When Sc₃Se₂S₂ (space group C2/m) is calculated with r²SCAN, quasi-harmonic to first order, at constant pressure, with the electrons' part, if any, the heat capacity at constant pressure at 300 K (r2SCAN) is 164.5 J/(mol K).
When La₂Cu₂Al (space group C2/c) is calculated with r²SCAN, quasi-harmonic to first order, at constant pressure, with the electrons' part, if any, the heat capacity at constant pressure at 300 K (r2SCAN) is 125.5 J/(mol K).
When YTa3O9 (space group P21/m) is calculated with r²SCAN, quasi-harmonic to first order, at constant pressure, with the electrons' part, if any, the heat capacity at constant pressure at 300 K (r2SCAN) is 247 J/(mol K).
We ran r²SCAN, quasi-harmonic to first order, at constant pressure, with the electrons' part, if any on LaFe4Al8 (space group I4/mmm) and found that its heat capacity at constant pressure at 300 K (r2SCAN) is 299 J/(mol K).
We ran r²SCAN, quasi-harmonic to first order, at constant pressure, with the electrons' part, if any on Al₄SiC₄ (space group P6₃mc) and found that its heat capacity at constant pressure at 300 K (r2SCAN) is 144.9 J/(mol K).
When Na3InO3 (space group P21/c) is calculated with r²SCAN, quasi-harmonic to first order, at constant pressure, with the electrons' part, if any, the heat capacity at constant pressure at 300 K (r2SCAN) is 154.0 J/(mol K).
When Y₂SbSe (space group Pmmn) is calculated with r²SCAN+rVV10, quasi-harmonic to first order, at constant pressure, with the electrons' part, if any, the heat capacity at constant pressure at 300 K (r2SCAN) is 98.8 J/(mol K).
We ran r²SCAN, quasi-harmonic to first order, at constant pressure, with the electrons' part, if any on SmFe₂Ge₂ (space group I4/mmm) and found that its heat capacity at constant pressure at 300 K (r2SCAN) is 121.0 J/(mol K).
We ran r²SCAN, quasi-harmonic to first order, at constant pressure, with the electrons' part, if any on Nb2SnC MAX phase (space group P63/mmc) and found that its heat capacity at constant pressure at 300 K (r2SCAN) is 87.2 J/(mol K).
We ran r²SCAN, quasi-harmonic to first order, at constant pressure, with the electrons' part, if any on Hf2NbAl (space group Cmcm) and found that its heat capacity at constant pressure at 300 K (r2SCAN) is 97.6 J/(mol K).
When CaSeO4 (space group I41/a) is calculated with r²SCAN, quasi-harmonic to first order, at constant pressure, with the electrons' part, if any, the heat capacity at constant pressure at 300 K (r2SCAN) is 111.6 J/(mol K).
We ran r²SCAN, quasi-harmonic to first order, at constant pressure, with the electrons' part, if any on Mg₂MoO₄ (space group Fd3̄m) and found that its heat capacity at constant pressure at 300 K (r2SCAN) is 133.7 J/(mol K).